First-principles data

compound; space group; theory; result
NiRuSe4; P2_1/c, No. 14; DFT (r2SCAN); "S_vib(50 K) 10.8 J/(mol K); S_vib(100 K) 51.0 J/(mol K); S_vib(200 K) 127.8 J/(mol K); S_vib(298 K) 181.2 J/(mol K); S_vib(600 K) 282.0 J/(mol K); S_vib(1000 K) 358.2 J/(mol K)"
low-temperature Mg2NiH4; -; DFT (r2SCAN); "isochoric heat capacity C_V at T = 50 K 13.3 J/(mol K); isochoric heat capacity C_V at T = 100 K 41.3 J/(mol K); isochoric heat capacity C_V at T = 200 K 76.3 J/(mol K); isochoric heat capacity C_V at T = 298 K 98.7 J/(mol K); isochoric heat capacity C_V at T = 600 K 135.1 J/(mol K); isochoric heat capacity C_V at T = 1000 K 155.4 J/(mol K)"
Ti2V2O7; P1, No. 1; r²SCAN+U; "isochoric heat capacity C_V at T = 50 K 23 J/(mol K); isochoric heat capacity C_V at T = 100 K 73 J/(mol K); isochoric heat capacity C_V at T = 200 K 156 J/(mol K); isochoric heat capacity C_V at T = 298 K 202 J/(mol K); isochoric heat capacity C_V at T = 600 K 252 J/(mol K); isochoric heat capacity C_V at T = 1000 K 266 J/(mol K)"
Ta2VGeSi5; C2; PBEsol+DMFT; Sommerfeld parameter γ 11.448 mJ/(mol K²)
HfTa2Fe3; P4/mmm, No. 123; DFT (r2SCAN); "energy above hull (E_hull) 85 meV atom⁻¹; E_coh per atom 6.12 eV/atom; DOS at the Fermi level 0.56 per eV per atom; bare electronic specific heat coefficient γ 7.86 mJ/(mol K²); mass density 13.24 g/cm^3; formation energy per atom including spin-orbit coupling -0.089 eV/atom"
NiCr7O12; R3c, No. 161; r²SCAN+U; "energy above hull (E_hull) 23 meV atom⁻¹; DOS at the Fermi level 0.26 per eV per atom; bare electronic specific heat coefficient γ 12.2 mJ/(mol K²); mass density 5.28 g/cm^3"
FeSn2 with 4/8 substitution of Fe atoms by Ag and 8/16 substitution of Sn atoms by Pb; -; DFT (r2SCAN); "volume change relative to the constituent elements -4.86 %; heat of formation (ΔH_form) 0.109 eV/atom; E(compound) − E(competing phases) 0.11 eV/atom"
Tl3AgU2S6; C2/m, No. 12; r²SCAN+rVV10; "energy above hull (E_hull) 22 meV atom⁻¹; E_coh per atom 4.49 eV/atom; DOS at the Fermi level 0.15 per eV per atom; bare electronic specific heat coefficient γ 4.3 mJ/(mol K²); mass density 7.53 g/cm^3; formation energy per atom including spin-orbit coupling -1.064 eV/atom"